DFT results

With r²SCAN+rVV10, we obtain for amorphous Ta58Y34Zr8 oxide (remark: a learned potential made the glass; this method failed its lab check; its conductivities tend to be low) an Allen–Feldman (AF) thermal conductivity at T = 300 K of 0.769 W/m·K and a heat diffusivity at 300 K of 0.327 mm²/s.